Computed values

Crystal  Space group  Functional  Remark  Result
SnSc₆Te₁₀  R3̄m, rhombohedral  r²SCAN+D3(BJ)  -  unit-cell volume (hexagonal axes) 1537 Å³; number of atoms in the cell 51; volume per atom 30.15 Å³
HNiTe₂  Pmn2₁, orthorhombic  r²SCAN+rVV10  doubtful: two programs disagree under rev-vdW-DF2  unit cell volume (Z = 2) 166.3 Å³